Q: What does r²SCAN+rVV10 give for Au1 Br2 Ga1 I2 (P1)?
A: The energy above hull (E_hull) is 63 meV atom⁻¹, the cohesion energy is 2.59 eV per atom, the density is 5.33 g/cm3 and the energy of formation including the spin-orbit interaction is -0.453 eV per atom.

Task: estimate the DFT-r2SCAN result for Ag2 Al1 Zr2 (Cmmm).
Answer: 4d-projected local density of states at the Fermi level per eV per zirconium atom 0.96, 4d-projected local density of states at the Fermi level per eV per silver atom 0.046 and 3p-projected local density of states at the Fermi level per eV per aluminum atom 0.13

Task: estimate the DFT-r2SCAN result for PtAu2Sn2Sb2 (C2/m).
Answer: 5d-projected electron count per Pt site in the occupied bands 9.0, DOS-weighted average of E − EF over occupied Pt 5d states -3.97 eV, 5d-projected electron count per Au site in the occupied bands 9.6, DOS-weighted average of E − EF over occupied Au 5d states -5.24 eV, 5s-projected electron count per Sn site in the occupied bands 1.7 and DOS-weighted average of E − EF over occupied Sn 5s states -7.23 eV

Task: estimate the DFT-PBEsol result for C3 N1 Y8 (R-3m).
Answer: computed band gap 0.00 eV

Q: What does DFT-HSE06 give for O4 Rb3 U1 (Cmmm)?
A: The computed band gap is 2.80 eV.

Q: What does r²SCAN+rVV10 give for a film of orthorhombic ZnGeN2(010) on cubic HfO2(110)?
A: The interfacial work of separation is 1.78 J m⁻², the minimum distance across the interface d_min is 1.73 Å and the potential step due to the interface dipole is 1.92 eV.

Q: What does DFT-r2SCAN give for Ru4 Si3 (Pnma) (at a temperature of 600 K) (remark: metallic, and in good metals electrons carry most of the heat; the lattice part leaves out scattering by electrons, so may be too high)?
A: The a-axis lattice thermal conductivity is 2.0 W m-1 K-1, the lattice thermal conductivity κl in the b direction is 2.2 W m-1 K-1 and the lattice thermal conductivity κl in the c direction is 1.8 W m-1 K-1.

Task: estimate the DFT-r2SCAN result for C1 N1 (Pnnm).
Answer: nearest-neighbour C–N distance 1.43 Å

Task: estimate the r²SCAN+rVV10 result for DyAg(C2O4)(SO4)·H2O (C2/m).
Answer: electron effective mass along b 6.0 m0 and me*[001] 6.3 m0

Q: What does DFT-r2SCAN give for In3 La1 Zn1 (I-4m2)?
A: The width of the hyperbolic frequency range is 0.00 eV and the average interband contribution to Im(ε) in the 800–2500 nm range is 41.

Q: What does DFT-r2SCAN give for Fr2NaCoH6 (P-3m1)?
A: The Pugh's ductility index (B/G) is 1.64, the speed of longitudinal sound waves is 2.24 km/s, the shear-wave speed cs is 1.30 km/s, the mean sound velocity vm is 1.44 km/s, the Debye temperature (ΘD) is 162 K and the minimum lattice thermal conductivity is 0.38 W m-1 K-1.

Task: estimate the r²SCAN+rVV10 result for P42/n Hf3Ge(100) on Pm-3m LaPb3(100).
Answer: interfacial work of separation 2.34 J m⁻², minimum distance across the interface d_min 2.84 Å and contact potential difference Φ(film) − Φ(substrate) -0.46 eV